Computed values

We ran r²SCAN on monoclinic B4Co8FeIr3 (space group Pm) and found that its volume of the unit cell (16 atoms) is 162.1 Å³. When pyrochlore Hf2La2O7 (space group Fd-3m) is calculated with SevenNet-l3i5 (machine-learned potential), the volume of the conventional unit cell (Z = 8) is 1263 Å³ and the volume per atom is 14.35 Å³. When rhombohedral HPd (space group R-3m) is calculated with r²SCAN, the cell volume V (hexagonal axes, Z = 6) is 112.8 Å³. When orthorhombic Co4HfSbSn2Ti2 (space group Imm2) is calculated with GGA-PBEsol, the volume of the unit cell is 316.4 Å³, the number of atoms in the cell is 20 and the volume per atom is 15.82 Å³. When Sc3CoGe3 (space group Pnma) is calculated with GGA-PBE, the unit-cell volume (28 atoms) is 494.2 Å³. When tetragonal CoCuTi6 (space group I4/mmm) is calculated with EAM (force field), the conventional cell volume (16 atoms) is 257.9 Å³ and the volume per atom is 16.12 Å³. We ran PET-OMAD-S (machine-learned potential) on monoclinic Cu4Ge2SSeTe4 (space group Cm) and found that its cell volume V is 575.2 Å³ and its number of formula units Z is 2. When CdZnSSe (space group R3m) is calculated with r²SCAN, the volume of the unit cell (hexagonal axes, 24 atoms) is 576.3 Å³. We ran GGA-PBEsol on monoclinic Ag3Co2Cu3 (space group C2/m) and found that its unit cell volume is 212.5 Å³ and its number of atoms in the cell is 16. We ran r²SCAN on orthorhombic GeIr6Zn5 (space group Cmmm) and found that its cell volume V (Z = 2) is 325.7 Å³. We ran r²SCAN+rVV10 on cubic InPd2Pr (space group Fm-3m) and found that its conventional cell volume is 327.4 Å³, its number of atoms in the cell is 16 and its volume per atom is 20.46 Å³. When MnIBr3 (space group P2/c) is calculated with r²SCAN+U+rVV10, the conventional cell volume (Z = 4) is 769.6 Å³. We ran r²SCAN on orthorhombic IrTa (space group Cmcm) and found that its unit-cell volume (8 atoms) is 131.3 Å³. When monoclinic AsMg2P3Si2 (space group C2) is calculated with r²SCAN, the volume of the conventional unit cell is 343.2 Å³, the number of atoms in the cell is 16 and the volume per atom is 21.45 Å³. We ran r²SCAN+rVV10 on orthorhombic AuK3Sn4 (space group Pmmn) and found that its volume of the conventional unit cell (Z = 2) is 562.1 Å³. When Ti2Ru (space group I4/mmm) is calculated with r²SCAN, the cell volume (6 atoms) is 91.02 Å³ and the volume per atom is 15.17 Å³. We ran PBE+D3 on trigonal AlAs2Ga (space group P3m1) and found that its cell volume V is 93.18 Å³, its number of formula units Z is 1 and its volume per atom is 23.30 Å³. We ran r²SCAN+D4 on Ce2PH4 (space group R-3m) and found that its unit cell volume (hexagonal axes) is 277.2 Å³, its number of formula units Z is 3 and its volume per atom is 13.20 Å³. We ran r²SCAN on monoclinic Ge3Ho2Pt9 (space group C2/c) and found that its unit cell volume is 932.4 Å³, its number of formula units Z is 4 and its volume per atom is 16.65 Å³. We ran r²SCAN on Mg2PtO4 (space group Imma) and found that its unit-cell volume is 308.8 Å³, its number of atoms in the cell is 28 and its volume per atom is 11.03 Å³. When tetragonal BiPb2Sr (space group P4/mmm) is calculated with vdW-DF-C09, the unit cell volume is 123.5 Å³ and the number of atoms in the cell is 4. When tetragonal Ge2Si (space group I-4m2) is calculated with WC, the unit cell volume (Z = 4) is 263.1 Å³. When kesterite Cu2ZnGeS4 (space group I-4) is calculated with PBE+D3, the volume of the conventional unit cell is 293.8 Å³ and the number of formula units Z is 2. We ran r²SCAN on tetragonal TiZn (space group P4/mmm) and found that its unit-cell volume is 30.72 Å³ and its number of atoms in the cell is 2.